DFT results

Calculations on MnPdGa (space group P6_3/mmc) with r2SCAN yield a cell volume V (6 atoms) of 89.58 Å³.
With r²SCAN+rVV10, we obtain for Cs2NaGdI6 (space group Fm-3m) a cell volume V (40 atoms) of 1794 Å³.
Calculations on Ag2HgSiTeS3 (space group Cm) with r2SCAN yield a cell volume V (Z = 2) of 388.0 Å³.
With r2SCAN, we obtain for Cs3La(AsO4)2 (space group P-3m1) a cell volume V (14 atoms) of 282.8 Å³.
Calculations on SnZnO2 (space group P4mm) with r²SCAN+rVV10 yield a cell volume V of 198.5 Å³ and a number of formula units Z of 3.
With PET-OMat-S+D3(BJ) (machine-learned potential), we obtain for rutile magnesium fluoride a cell volume V of 66.66 Å³ and a number of atoms in the cell of 6.
With PBE, we obtain for bcc indium a cell volume V (2 atoms) of 54.65 Å³.
With r²SCAN+rVV10, we obtain for LaOSe (space group Cmce) a cell volume V of 497.8 Å³ and a number of atoms in the cell of 24.
With HSE06, we obtain for Ba3Lu2O6 (space group Cmce) a cell volume V of 794.2 Å³, a number of atoms in the cell of 44 and a volume per atom of 18.05 Å³.
With r2SCAN, we obtain for V6BC3 (space group P2_1/m) a cell volume V of 200.0 Å³, a number of atoms in the cell of 20 and a volume per atom of 10.00 Å³.
Calculations on thallium indium disulfide (space group I-42d) with r²SCAN+rVV10 yield a cell volume V of 439.0 Å³, a number of atoms in the cell of 16 and a volume per atom of 27.44 Å³.
With PBE, we obtain for Al3NO3 (space group R-3m) a cell volume V (hexagonal axes) of 391.2 Å³ and a number of atoms in the cell of 42.
With HSE06, we obtain for Rb2PdO2 (space group Immm) a cell volume V of 180.0 Å³, a number of formula units Z of 2 and a volume per atom of 18.00 Å³.
With PET-OMat-S (machine-learned potential), we obtain for WHfMoO6 (space group P312) a cell volume V of 109.1 Å³ and a number of formula units Z of 1.
With r2SCAN, we obtain for CdHgC4N4Se2S2 (space group C2) a cell volume V of 610.1 Å³ and a number of formula units Z of 2.
With r²SCAN+rVV10, we obtain for K2CaI2Cl2 (space group I4/mmm) a cell volume V of 498.0 Å³ and a number of atoms in the cell of 14.
With r2SCAN, we obtain for V4Mo3Mn (space group P4/mmm) a cell volume V (8 atoms) of 109.8 Å³ and a volume per atom of 13.72 Å³.
With r²SCAN+rVV10, we obtain for VSbF8 (space group C2/m) a cell volume V (Z = 2) of 250.0 Å³.
Calculations on Li3PTe4 (space group I-42m) with HISS yield a cell volume V of 470.8 Å³ and a number of atoms in the cell of 16.
Calculations on A15 Nb3Te with r²SCAN+SOC yield a cell volume V (Z = 2) of 146.4 Å³.
Calculations on Zr2TiNb2N5 (space group I4mm) with SevenNet-0 (machine-learned potential) yield a cell volume V (Z = 2) of 227.8 Å³.
With r2SCAN, we obtain for Sr2Ga2O5 (space group Pbca) a cell volume V (72 atoms) of 1031 Å³.
With r²SCAN+U, we obtain for BaCo2Nb2O8 (space group I4_1/acd) a cell volume V (Z = 8) of 1425 Å³.
Calculations on IGZO (space group R3m) with MACE-MPA-0 (machine-learned potential) yield a cell volume V (hexagonal axes) of 256.4 Å³ and a number of formula units Z of 3.